rhombohedral CdIn4O8Zn [R3m, no. 160], neutral interstitial H (H_i), 28-atom supercell, elemental reference states by DFT-r2SCAN → defect formation energy 0.2 eV
amorphous In85Zn15 oxide by r2SCAN+rVV10 (remark: a learned potential made the glass) → Cahill-Pohl minimum thermal conductivity at 300 K 0.85 W/m·K, κ_min (Cahill-Pohl, high-T limit) 0.94 W/m·K, longitudinal acoustic velocity 4.82 km s⁻¹, transverse elastic wave velocity 2.36 km s⁻¹